DFT results

Calculations on C4H8Br2CdO4Pb2 (P-1) with r²SCAN+rVV10 yield a modulus of rigidity of 8.3 GPa, a Young's modulus of 21.8 GPa, a Poisson's ratio of 0.32, a theoretical density of 4.67 g/cc, a bulk modulus under hydrostatic loading of 17.9 GPa and a universal anisotropy of 3.1.

With r²SCAN with spin–orbit coupling, we obtain for YAlSe3 (Pm) a spin splitting of the valence band of 10 meV, a spin-splitting parameter α of the valence band of 0.30 eV Å, a spin-orbit-induced spin splitting in the conduction band of 0.00 meV and a CB spin-splitting coefficient α of 0.07 eV Å.

Calculations on CaAu8In2 (C2/m) with r²SCAN yield a ⟨ε_2^inter⟩ (800–2500 nm) of 61.

With linear response in r²SCAN, we obtain for CuAs (P63/mmc) an EPC constant λ of 0.83.

Calculations on TaW5Nb2 (I4/mmm) with PET-OMat-S (machine-learned potential) (remark: without LO-TO splitting) yield a maximum zone-center phonon frequency (no LO-TO splitting) of 260 cm-1.

Calculations on Lu6TeO12 (R-3) (using the Bi6TeO12 cell parameters) with GGA-PBEsol yield a C13 of 47.68 GPa, a C33 of 159.0 GPa, a C44 of 64.50 GPa, a Poisson's ratio ν_H in the Hill approximation of 0.213, a longitudinal sound speed in the polycrystalline material of 3.980 km/s and a v_t (polycrystal) of 2.404 km/s.

Calculations on C14H10ClN3S2 (P21) with HSE yield a computed energy band gap of 3.84 eV.

With r²SCAN, we obtain for Cr2Nb8O7 (I4/mmm) a modulus of rigidity of 139 GPa and a Young's modulus of 352 GPa.

Calculations on ScVTe2O8 (P21/c) with r²SCAN+rVV10 yield a stiffness coefficient c46 of -1.2 GPa.

Calculations on carbon (C2/m) (under uniaxial strain of +1% in the [100] direction) with GGA-PBEsol yield an average electron effective mass of 0.45 m_e. In experiments on unstrained C (diamond, Fd-3m), the electron mass is 0.386 m_e (single crystal, conductivity, time-resolved cyclotron resonance).

Calculations on Pt4Cu3 (R3) with DFT-LDA (remark: doubtful: it includes the strain energy of another functional's geometry) yield a heat of formation of -0.08 eV per atom.

With r²SCAN, we obtain for SrCaAuGa (R3m) (using the SrCaRhGa cell parameters) a bulk resistivity × MFP, basal plane of 14.64 10⁻¹⁶ Ω m² and a c-axis resistivity scaling figure of merit (ρ_0λ) of 24.64 10⁻¹⁶ Ω m².

Calculations on Cu2ZnSiO4 (Pc) with r²SCANh yield a computed minimum direct band gap of 1.40 eV, a theoretical density of 5.30 g/cc and a decomposition energy ΔE_d (compound minus competing phases) of 126 meV per atom.

With r²SCAN+rVV10, we obtain for the (100) surface of La2Ni2Sn (P4/mbm) (7.5 Å film) a work function φ of 2.56 eV.

With r²SCAN with HSE06 band edges, we obtain for the point defect F(i) in trigonal potassium germanium fluoride (in the growth regime where the defect forms most readily) an E_form at the VBM (q = 0) of 2.22 eV and an E_form at the VBM (q = -1) of 6.42 eV.

With r²SCAN+rVV10, we obtain for Os2NBr8 (P-1) a net spin moment of 0.00 μ_B/atom.